With r²SCAN, we obtain for La₃ZrN₄ (C2/m) a net magnetisation per formula unit of 0.00 Bohr magnetons.
With r2SCAN+rVV10, we obtain for hexagonal La(OH)3 (P63/m) a net magnetisation per formula unit of 0.00 Bohr magnetons.
With GGA-PBEsol, we obtain for β-zirconium diantimonide a net magnetisation per formula unit of 0.00 Bohr magnetons.
Calculations on AlTiV₂O₆ (R3) with r2SCAN+U yield a net magnetisation per formula unit of 0.00 Bohr magnetons.
Calculations on Cu₁₀Al₆TiTe₁₆ (I4̄3m) with r2SCAN+rVV10 yield a net magnetisation per formula unit of 0.00 Bohr magnetons.
With r2SCAN+rVV10, we obtain for YTe2 (P4/nmm) a net magnetisation per formula unit of 0.00 Bohr magnetons.
Calculations on PmS₂ (P2₁/c) with r²SCAN (remark: 4f moments left out) yield a net magnetisation per formula unit of 0.00 Bohr magnetons.
Calculations on PdAu₂Si₂Se₆ (Pbam) with r2SCAN+rVV10 yield a net magnetisation per formula unit of 0.00 Bohr magnetons.
With r²SCAN, we obtain for MgHg₂ZnS₄ (Pmn2₁) a net magnetisation per formula unit of 0.00 Bohr magnetons.
Calculations on CsThSe2 (P63/mmc) with r2SCAN+rVV10 yield a net magnetisation per formula unit of 0.00 Bohr magnetons.
Calculations on NaIrF₆ (C2/m) with r²SCAN yield a net magnetisation per formula unit of 0.00 Bohr magnetons.
Calculations on Fe₄Pt₄Ni₃Pd (P1) with GGA-PBE (remark: another spin order may be lower) yield a net magnetisation per formula unit of 15.49 Bohr magnetons.